Computed values

compound	space group	theory	cell volume [Å³]	number of formula units Z
tetragonal C4 Hf3 Ti1	P4/mmm, no. 123	SCAN	94.34	1